## CuVF₈ (P2/c, #13)
r2SCAN+U results
remark: the magnetic order is undecided
net moment: 0.20 μB/atom

## LaMoSb₃ (Pbcm, #57)
r²SCAN results
remark: doubtful: it includes the strain energy of another functional's geometry
energy of formation: -0.57 eV/atom

## TiVCN (P3m1)
MACE-MPA-0 (machine-learned potential) results
energy of formation: -0.99 eV/atom

## GdPtP (P-6m2)
r²SCAN results
density: 10.92 g/cm³
energy above competing phases: -86 meV/atom
cohesive energy: 5.85 eV/atom
states at Fermi level: 0.28 per eV per atom

## Pd₂GeSi (P2₁, #4)
PET-OMat-S (machine-learned potential) results
lowest optical phonon at the zone centre (negative if imaginary): 63.43 cm⁻¹

## Zr3TiN4 (Pm-3m)
LDA results
density of states within about 0.4 eV of the Fermi level: 0.380 states/eV per atom
energy of mixing from TiN and ZrN in the Fm-3m structure: 58.89 meV/atom

## TaNbWC₃ (I4mm, #107)
GGA-PBEsol results
energy of formation: -0.38 eV/atom

## LiRhIn₂ (Fm-3m, #225)
r²SCAN results
calculated band gap: 0.00 eV

## Fe4Co3Ir (Im-3m)
r²SCAN results
density: 10.12 g/cm³
energy above competing phases: 19 meV/atom
cohesive energy: 5.19 eV/atom
states at Fermi level: 0.50 per eV per atom

## GeSiC₂ (R3m, #160), ε_biax = +3% in the (0001) plane, all other strains zero
PBE0@PBE results
calculated band gap: 1.98 eV

## CsTaSe3 (Cmc21)
HSE results
calculated least direct gap: 0.46 eV

## U₂Hf (P6/mmm, #191)
r²SCAN results
density: 17.56 g/cm³
cohesive energy: 5.68 eV/atom
states at Fermi level: 1.341 per eV per atom

## B1 yttrium monosulfide
GGA-PBE results
density: 4.75 g/cm³
cohesive energy: 5.65 eV/atom
states at Fermi level: 0.47 per eV per atom
measured: density = 4.95 g/cm³ (cubic, theoretical density)

## KAgTe (P6₃/mmc, #194)
DD-r2SCANH with spin-orbit coupling results
calculated band gap: 1.60 eV

## InGaNAs (R3m, #160), (11-20) face, film thickness 7.1 Å
LDA results
surface ionization energy: 4.75 eV

## Cs₂NiCoO₄ (Cmc2₁, #36)
r2SCAN+U results
density: 4.86 g/cm³
energy above competing phases: 49 meV/atom